Simulation summary

r2SCAN+rVV10 predicts that Ag₂CdSiTeS₃ [Cm] has a cell volume V (Z = 2) of 379.8 Å³. optB88-vdW gives TiAsPS6 [R3] a cell volume V (hexagonal axes, Z = 3) of 625.6 Å³ and a volume per atom of 23.17 Å³. r²SCAN gives Hf6RhAs2 [P-62m] a cell volume V (Z = 1) of 173.2 Å³. SevenNet-0 (machine-learned potential) gives Ta₃Fe₃Ni₃AlGa₂ [Imm2] a cell volume V of 316.3 Å³ and a number of atoms in the cell of 24.